First-principles data

Bi_Si at the NiSi(001)/Si(001) interface, 1.12·10¹⁴ at./cm² by DFT-HSE06 (remark: a lone dopant may differ; an idealized interface; the same calculation in r2SCAN failed its lab check) => dopant-induced shift of the electron Schottky barrier -0.12 eV
platinum contact on GaAs, Pt(001)/GaAs(001), with germanium on the gallium site at the interface, 0.78·10¹⁴ at./cm² by DFT-r2SCAN (remark: an idealized interface; this method failed its lab check on Si and Ge) => dopant-induced shift of the electron Schottky barrier 0.00 eV